Simulation summary

At the r2SCAN level, MoFeIr$_{2}$ (I4/mmm, #139) shows a field gradient's asymmetry (Mo) of 0.00, a field gradient Vzz (Fe) of 2.11 ×10²¹ V/m² and a field gradient's asymmetry (Fe) of 0.00.

According to r2SCAN, Sr3(BO3)2 (R-3c) has a strongest infrared line of 1205 cm-1, a strongest infrared line's intensity of 3366 km/mol, a total infrared intensity of 7431 km/mol and a highest polar longitudinal frequency of 1329 cm-1.

According to rVV10, the neutral Va$_{\mathrm{S}}$ defect (next to 3 Ti) in HfTiS$_{4}$ (P2$_{1}$/m, #11) (36-atom simulation cell, with respect to the elemental phases) has a formation energy of 2.01 eV.

At the r²SCAN with HSE06 band edges level, the Cu$_{\mathrm{Be}}$ defect in Cu$_{2}$BeSnSe$_{4}$ (I-4, #82) (under the most favorable growth conditions for the defect) (remark: further charges may be stable) shows a formation energy with Fermi level at valence band top (charge -1) of 0.81 eV.

According to HSE06, Mo diffusing interstitially in zinc-blende BAs (charge state +1, unpaired electrons: 1) (remark: If the spin changes on the way, to 3 unpaired electrons, the barrier in r2SCAN could be as low as 3.10 eV; If the spin changes on the way, to 3 unpaired electrons, the barrier in HSE06 could be as low as 3.05 eV; this method missed its lab check) has a migration barrier (in all three dimensions) of 3.38 eV.

According to r²SCAN+rVV10, KAgTe (P6$_{3}$/mmc, #194) has an electron mass (in the ab plane) of 0.090 m_e and an electron mass (along c) of 0.44 m_e.

At the PBEsol level, TaTi$_{7}$N$_{4}$ (C2/m, #12) (well-separated dopants) (remark: doubtful) shows an interaction energy of the pair (negative for attraction) of 0.061 eV.

At the r²SCAN+U+rVV10 level, KTl2MnBr6 (P-1) shows a mean electron effective mass of 2.10 electron masses.

According to r2SCAN, Na5Li3Cl8 (R-3m) has a field gradient Vzz (Li) of 0.015 ×10²¹ V/m², a field gradient's asymmetry (Li) of 0.98, a quadrupole coupling size (Li) of 0.014 MHz and a highest NQR line (Li) of 0.008 MHz.

According to r²SCAN+U, NiCoRhO$_{4}$ (P4$_{1}$22, #91) has a states at the Fermi level per eV per atom of its element (Ni 3d) of 0.14, a states at the Fermi level per eV per atom of its element (Co 3d) of 0.32, a states at the Fermi level per eV per atom of its element (Rh 4d) of 1.18 and a states at the Fermi level per eV per atom of its element (O 2p) of 0.23.

According to r2SCAN, MoCrAl (I4mm, #107) has a mean spins with what they induce (Cr) of 0.99 μB.

According to r²SCAN+D3(BJ), C6Br3I3 (C2/c) has a calculated band gap of 1.52 eV.

At the r2SCAN level, AgInTiS$_{3}$ (Cmcm, #63) shows a bulk over shear modulus of 2.22, a longitudinal sound speed of 4.43 km/s, a transverse sound speed of 2.35 km/s, a mean sound speed of 2.63 km/s, a Debye temperature of 281 K and a minimum lattice thermal conductivity of 0.66 W/(m K).

According to r2SCAN, Se substituting for S in rock-salt YS (Fm-3m) (25% Se) has a lattice constant a of 5.586 Å, a mean distance from the doped site to its 6 nearest neighbours of 2.793 Å and a change in volume per atom of 3.448 %.

According to HSE06, Ga2AlB2N5 (R3m) (at 3 GPa) has a calculated smallest direct gap of 4.718 eV.

According to r²SCAN+rVV10 with HSE06 band edges, Sn on In's site in Cu2InAlTe4 (I-42m) has a transition level above valence band (+1/0) of 0.65 eV, a transition level below conduction band (+1/0) of 0.54 eV, a transition level above valence band (0/-1) of 1.00 eV and a transition level below conduction band (0/-1) of 0.19 eV.

According to r2SCAN, BaPtAuIn (R3m, #160) has an interband ε2 (3 eV) of 6.9 and an interband ε2 (5 eV) of 5.2.

At the r²SCAN+rVV10 level, Sr$_{3}$P$_{2}$S$_{8}$ (R-3c, #167) shows a calculated least direct gap of 3.15 eV.

At the r²SCAN+rVV10 level, Fe$_{2}$SeS (P4mm, #99) shows a net magnetic moment of 0.00 μB per atom.

According to r²SCAN+rVV10 shifted to the HSE06 gap, Li$_{2}$AgIBr$_{2}$ (Cmc2$_{1}$, #36) has a refractive index at long wavelengths of 1.84, an electronic permittivity of 3.39, a refractive index at 589 nm of 1.89, a birefringence at long wavelengths of 0.024, a birefringence at 589 nm of 0.030 and a Abbe number of 27.

At the PBEsol+U level, Mg$_{2}$V$_{2}$O$_{7}$ (P-1, #2) shows a calculated widest gap near the Fermi level of 2.902 eV and a calculated gap between filled and empty levels of 2.902 eV.

At the r²SCAN+rVV10 level, TeSe (P1, #1) (at T = 600 K) shows a frequency below which heat is carried in 100 nm grains (50%) of 33 cm-1 and a frequency below which heat is carried in 100 nm grains (90%) of 56 cm-1.

According to HSE06, BaSrScTiO$_{6}$ (F-43m, #216) has a density of states within about 0.2 eV of the Fermi level of 0.452 states/eV per atom, a shear modulus (Hill average) of 87.13 GPa, a Young's modulus (Hill average) of 220.5 GPa, an elastic constant C11 of 285.4 GPa, an elastic constant C12 of 92.46 GPa and an elastic constant C44 of 81.42 GPa.

At the r2SCAN level, CaMnOS (Pnma) shows an energy above hull of 0.0 meV/atom, a cohesive energy of 4.98 eV/atom and a density of 3.28 g/cm³.

At the r2SCAN level, Rb2PtC2 (P-3m1) shows an electron mass (in the ab plane) of 0.94 m_e and an electron mass (along c) of 0.14 m_e.

At the LDA level, LaNiO6I (P312) shows a calculated band gap of 1.30 eV.

According to LAK, Rb$_{5}$LiSbAs (R3m, #160) (lattice fixed to that of K$_{5}$LiSbAs) has a mean electron effective mass of 0.20 electron masses.

According to r2SCAN, Y$_{2}$HfO$_{5}$ (P2$_{1}$/c, #14) has an energy above hull of 97 meV/atom, a cohesive energy of 7.38 eV/atom, a density of 6.85 g/cm³ and a formation energy with spin-orbit coupling of -3.776 eV/atom.

According to r2SCAN, Ca3Ni2Sn3 (C2/m) has a permittivity at 633 nm (ε1) of -3.5 and a permittivity at 633 nm (ε2) of 12.

According to r2SCAN, NiAuSn$_{4}$ (P2$_{1}$/c, #14) has a colour CIELAB (L*) of 87, a colour CIELAB (a*) of 0.00, a colour CIELAB (b*) of 1 and a colour CIELAB (C*) of 1.

According to r2SCAN, Sr$_{2}$PdCuAs$_{2}$ (P-6m2, #187) has a formation energy of -1.02 eV per atom.

According to r2SCAN, Al$_{5}$C$_{3}$N (P6$_{3}$mc, #186) has a powder d of 4.44 pm/V, a largest d with pump and harmonic polarised alike of 5.03 pm/V and a Miller ratio of 0.027 pm/V.